Simulation summary

Within r2SCAN+rVV10 with HSE06 band edges, a tellurium antisite on the zinc site in ordered ZnTe$_{0.75}$Se$_{0.25}$ (P$\bar{4}$3m, cubic) is found to have an unpaired electron count at charge +2 of 0.00, an unpaired electron count at charge +1 of 1, an unpaired electron count at charge 0 of 0.00, an unpaired electron count at charge -1 of 1 and an unpaired electron count at charge -2 of 0.00.
Within r2SCAN+rVV10 with HSE06 band edges, In vacancy in ScInS3 (Cmc21) is found to have an unpaired electron count at charge +3 of 0.00, an unpaired electron count at charge +2 of 1, an unpaired electron count at charge +1 of 0.00, an unpaired electron count at charge -1 of 0.00 and an unpaired electron count at charge -3 of 0.00.
Within r2SCAN+rVV10 with HSE06 band edges, S on Cd's site in CdS (P63mc) (site 2b at 1/3 2/3 0.25) is found to have an unpaired electron count at charge +2 of 0.00, an unpaired electron count at charge +1 of 1, an unpaired electron count at charge 0 of 0.00, an unpaired electron count at charge -1 of 1 and an unpaired electron count at charge -2 of 0.00.
The silicon self-interstitial in Bi$_2$Si$_3$O$_9$ (P6$_3$/m, hexagonal) was studied in r2SCAN with HSE06 band edges, where its unpaired electron count at charge +4 equals 0.00, its unpaired electron count at charge +2 equals 0.00, its unpaired electron count at charge +1 equals 1, its unpaired electron count at charge 0 equals 0.00, its unpaired electron count at charge -2 equals 2 and its unpaired electron count at charge -3 equals 1.
Within r2SCAN+rVV10 with HSE06 band edges, Si on Al's site in ZnAlSbTe (R3m) is found to have an unpaired electron count at charge +1 of 0.00, an unpaired electron count at charge 0 of 1 and an unpaired electron count at charge -1 of 0.00.
Within r2SCAN+rVV10 with HSE06 band edges, Ga vacancy in GaSe (P-6m2) (site 2g at 0 0 0.08) (remark: further charges may be stable) is found to have an unpaired electron count at charge -1 of 0.00, an unpaired electron count at charge -2 of 1 and an unpaired electron count at charge -3 of 0.00.
Within r2SCAN with HSE06 band edges, Ti vacancy in TiO2(B) (C2/m) (site 4i at 0.19 0 0.78) is found to have an unpaired electron count at charge +2 of 0.00, an unpaired electron count at charge +1 of 1, an unpaired electron count at charge 0 of 2, an unpaired electron count at charge -1 of 1, an unpaired electron count at charge -2 of 0.00 and an unpaired electron count at charge -4 of 0.00.
A silicon dopant on a boron site in SnB$_4$O$_7$ (Pmn2$_1$, orthorhombic) (Wyckoff position 4b at (0.12, 0.67, 0.45)) was studied in r2SCAN with HSE06 band edges, where its unpaired electron count at charge +1 equals 0.00, its unpaired electron count at charge 0 equals 1 and its unpaired electron count at charge -1 equals 0.00.
A fluorine dopant on an oxygen site in YCo$_3$O$_6$ (C2/m, monoclinic) (8j site at (0.23, 0.33, 0.69)) was studied in r2SCAN with HSE06 band edges (remark: further charges may be stable), where its unpaired electron count at charge +1 equals 0.00, its unpaired electron count at charge 0 equals 1 and its unpaired electron count at charge -1 equals 0.00.
An aluminum dopant on a magnesium site in MgZn$_2$(AsO$_4$)$_2$ (P2$_1$/c, monoclinic) was studied in r2SCAN with HSE06 band edges (remark: further charges may be stable), where its unpaired electron count at charge +1 equals 0.00 and its unpaired electron count at charge 0 equals 1.
Within r2SCAN with HSE06 band edges, hydrogen at an interstitial site in YCuTeS (P2$_1$/c, monoclinic) is found to have an unpaired electron count at charge +1 of 0.00, an unpaired electron count at charge 0 of 1 and an unpaired electron count at charge -1 of 0.00.
A vacant carbon site in CsSeCN (Pnma, orthorhombic) was studied in r2SCAN+rVV10 with HSE06 band edges, where its unpaired electron count at charge +1 equals 1, its unpaired electron count at charge 0 equals 2, its unpaired electron count at charge -1 equals 1 and its unpaired electron count at charge -2 equals 0.00.
Within r2SCAN with HSE06 band edges, an arsenic antisite on the aluminum site in AgAl$_3$As$_2$Se$_2$ (P$\bar{4}$m2, tetragonal) (1d position, fractional coordinates 0, 0, 0.5) (remark: further charges may be stable) is found to have an unpaired electron count at charge +1 of 1 and an unpaired electron count at charge 0 of 0.00.
A molybdenum dopant on a rhenium site in Rb$_2$Na$_3$ReO$_6$ (C2/m, monoclinic) was studied in r2SCAN with HSE06 band edges (remark: further charges may be stable), where its unpaired electron count at charge +1 equals 0.00, its unpaired electron count at charge 0 equals 1 and its unpaired electron count at charge -1 equals 0.00.
Ta on Cu's site in Tl3Cu3Ta2S8 (C2) (site 4c at 0.13 0.25 0.68) was studied in r2SCAN+rVV10 with HSE06 band edges, where its unpaired electron count at charge +3 equals 1, its unpaired electron count at charge +1 equals 1, its unpaired electron count at charge 0 equals 0.00 and its unpaired electron count at charge -1 equals 1.
A phosphorus dopant on a silicon site in Fe$_3$Al$_2$Si$_3$ (P$\bar{1}$, triclinic) (2i site at (0.18, 0.98, 0.89)) was studied in r2SCAN with HSE06 band edges, where its unpaired electron count at charge +1 equals 0.00 and its unpaired electron count at charge 0 equals 1.
A magnesium dopant on an aluminum site in CuZn$_2$AlS$_4$ (I$\bar{4}$2m, tetragonal) was studied in r2SCAN with HSE06 band edges (remark: further charges may be stable), where its unpaired electron count at charge 0 equals 1 and its unpaired electron count at charge -1 equals 0.00.
Eu on Y's site in YAlO3 (Pnma) was studied in r2SCAN with HSE06 band edges, where its unpaired electron count at charge +1 equals 5, its unpaired electron count at charge 0 equals 6 and its unpaired electron count at charge -1 equals 7.
Within r2SCAN with HSE06 band edges, a fluorine dopant on an oxygen site in ordered Hg$_{0.5}$Cd$_{0.5}$O (R$\bar{3}$m, rhombohedral) (remark: further charges may be stable) is found to have an unpaired electron count at charge +1 of 0.00 and an unpaired electron count at charge 0 of 1.
A cesium antisite on the sodium site in CsNaTiO$_3$ (Cmcm, orthorhombic) was studied in r2SCAN with HSE06 band edges, where its unpaired electron count at charge +1 equals 1 and its unpaired electron count at charge 0 equals 0.00.
Within r2SCAN with HSE06 band edges, a nickel dopant on a hafnium site in orthorhombic-I HfO$_2$ (remark: further charges may be stable) is found to have an unpaired electron count at charge +4 of 0.00, an unpaired electron count at charge +3 of 1, an unpaired electron count at charge +2 of 0.00, an unpaired electron count at charge 0 of 0.00, an unpaired electron count at charge -1 of 3 and an unpaired electron count at charge -2 of 2.
Within r2SCAN with HSE06 band edges, a sulfur antisite on the indium site in chalcopyrite AgInS$_2$ is found to have an unpaired electron count at charge +1 of 0.00, an unpaired electron count at charge 0 of 1 and an unpaired electron count at charge -1 of 0.00.
Within r2SCAN with HSE06 band edges, a chlorine dopant on an oxygen site in ZnSb$_2$O$_4$ (P4$_2$/mbc, tetragonal) (8h position, fractional coordinates 0.14, 0.4, 0) is found to have an unpaired electron count at charge +1 of 0.00, an unpaired electron count at charge 0 of 1 and an unpaired electron count at charge -1 of 0.00.
A tin dopant on an indium site in ZnIn$_2$Te$_3$Se (P1, triclinic) (Wyckoff position 1a (0.24, 0.76, 0.48)) was studied in r2SCAN+rVV10 with HSE06 band edges, where its unpaired electron count at charge +1 equals 0.00, its unpaired electron count at charge 0 equals 1 and its unpaired electron count at charge -1 equals 0.00.
A vacant tungsten site in Aurivillius-phase Bi$_2$W$_2$O$_9$ (Pbcn, orthorhombic) was studied in r2SCAN with HSE06 band edges, where its unpaired electron count at charge 0 equals 0.00, its unpaired electron count at charge -1 equals 1, its unpaired electron count at charge -2 equals 2, its unpaired electron count at charge -3 equals 1, its unpaired electron count at charge -4 equals 0.00 and its unpaired electron count at charge -6 equals 0.00.
Within r2SCAN with HSE06 band edges, a selenium dopant on a chlorine site in NdOCl (P4/nmm, tetragonal) is found to have an unpaired electron count at charge +3 of 0.00, an unpaired electron count at charge +1 of 0.00, an unpaired electron count at charge 0 of 1 and an unpaired electron count at charge -1 of 0.00.
Within r2SCAN with HSE06 band edges, an antimony dopant on a tin site in Be$_2$SnSiAs$_4$ (I$\bar{4}$, tetragonal) is found to have an unpaired electron count at charge +1 of 0.00 and an unpaired electron count at charge 0 of 1.
A silicon antisite on the hafnium site in HfSnSi$_2$O$_7$ (C2, monoclinic) was studied in r2SCAN with HSE06 band edges (remark: further charges may be stable), where its unpaired electron count at charge +4 equals 0.00, its unpaired electron count at charge +1 equals 1 and its unpaired electron count at charge 0 equals 0.00.
A vacant sulfur site in orthorhombic GeS$_2$ (Fdd2, orthorhombic) (Wyckoff position 16b at (0.06, 0.37, 0.82)) was studied in r2SCAN+rVV10 with HSE06 band edges, where its unpaired electron count at charge +2 equals 0.00, its unpaired electron count at charge 0 equals 0.00, its unpaired electron count at charge -1 equals 1 and its unpaired electron count at charge -2 equals 0.00.
Within r2SCAN with HSE06 band edges, N on O's site in PbZrO3 (Pbam) (site 4f at 0 0.5 0.27) is found to have an unpaired electron count at charge +2 of 1, an unpaired electron count at charge +1 of 0.00 and an unpaired electron count at charge -1 of 0.00.
A niobium antisite on the lithium site in ilmenite-type LiNbO$_3$ (R$\bar{3}$, rhombohedral) was studied in r2SCAN with HSE06 band edges (remark: further charges may be stable), where its unpaired electron count at charge -4 equals 0.00.
Within r2SCAN with HSE06 band edges, a nickel dopant on an indium site in orthorhombic InVO$_4$ is found to have an unpaired electron count at charge +1 of 0.00, an unpaired electron count at charge 0 of 1 and an unpaired electron count at charge -1 of 2.